Simulation summary

When InAlBAs3 (Cm, No. 8) is calculated with DFT (PBEsol), the lowest zone-centre optic mode frequency (negative when imaginary) is 61.21 cm-1, the average linear thermal expansion coefficient at 300 K is 4.886 ppm/°C, the Grüneisen parameter at 300 K is 0.666, the heat capacity at constant pressure (300 K) is 130.02 J/(mol K) and the entropy at 298.15 K is 170.76 J/(mol K).
When PdCu2Al (P4/mmm, No. 123) is calculated with r2SCAN meta-GGA, the lowest zone-centre optic mode frequency (negative when imaginary) is 141.7 cm-1, the average linear thermal expansion coefficient at 300 K is 13.13 ppm/°C, the Grüneisen parameter at 300 K is 2.135, the heat capacity at constant pressure (300 K) is 96.60 J/(mol K) and the entropy at 298.15 K is 127.60 J/(mol K).
When HfAg (P4/nmm) is calculated with DFT (PBEsol), the lowest zone-centre optic mode frequency (negative when imaginary) is 120.8 cm-1, the average linear thermal expansion coefficient at 300 K is 9.602 ppm/°C, the Grüneisen parameter at 300 K is 1.765, the heat capacity at constant pressure (300 K) is 49.88 J/(mol K) and the entropy at 298.15 K is 81.00 J/(mol K).
When MgZr3N (Pm-3m, No. 221) is calculated with PET-OMAD-S (machine-learned potential), the lowest zone-centre optic mode frequency (negative when imaginary) is 175.7 cm-1, the average linear thermal expansion coefficient at 300 K is 7.126 ppm/°C, the Grüneisen parameter at 300 K is 1.304, the heat capacity at constant pressure (300 K) is 110.40 J/(mol K) and the entropy at 298.15 K is 139.45 J/(mol K).
When MgSnSe2 (R-3m, No. 166) is calculated with PET-OMAD-S (machine-learned potential), the lowest zone-centre optic mode frequency (negative when imaginary) is 73.10 cm-1, the average linear thermal expansion coefficient at 300 K is 22.33 ppm/°C, the α⊥c(300 K) is 0.463 ppm/°C, the linear thermal expansion coefficient parallel to the c axis at 300 K is 66.07 ppm/°C, the Grüneisen parameter at 300 K is 2.233 and the heat capacity at constant pressure (300 K) is 100.80 J/(mol K).
We ran DFT-LDA on PdSn2 (Fm-3m) and found that its lowest zone-centre optic mode frequency (negative when imaginary) is 135.2 cm-1, its average linear thermal expansion coefficient at 300 K is 12.84 ppm/°C, its Grüneisen parameter at 300 K is 2.090, its heat capacity at constant pressure (300 K) is 75.33 J/(mol K) and its entropy at 298.15 K is 125.85 J/(mol K).
When silver gallium selenide (AgGaSe2) (P4_2/m, No. 84) is calculated with DFT (PBEsol), the lowest zone-centre optic mode frequency (negative when imaginary) is 37.07 cm-1, the average linear thermal expansion coefficient at 300 K is -6.630 ppm/°C, the α⊥c(300 K) is -5.218 ppm/°C, the linear thermal expansion coefficient parallel to the c axis at 300 K is -9.452 ppm/°C, the Grüneisen parameter at 300 K is -0.104 and the heat capacity at constant pressure (300 K) is 95.24 J/(mol K). Experiment gives AgGaSe2 (I-42d) a linear thermal expansion coefficient of 7.1 10⁻⁶/K (300 K) and a linear thermal expansion coefficient of -15 10⁻⁶/K (single crystal, along c).
We ran PET-OMAD-S (machine-learned potential) on AlN (P42/mnm) and found that its lowest zone-centre optic mode frequency (negative when imaginary) is 137.5 cm-1, its average linear thermal expansion coefficient at 300 K is 3.193 ppm/°C, its Grüneisen parameter at 300 K is 0.733, its heat capacity at constant pressure (300 K) is 31.04 J/(mol K) and its entropy at 298.15 K is 21.66 J/(mol K). Experiment gives AlN (P63mc) a linear thermal expansion coefficient of 4.6 10⁻⁶/K (98% AlN ceramic), a heat capacity of 30 J/(mol K) (298 K) and a standard entropy of 20.2 J/(mol K) (single crystal, 298 K).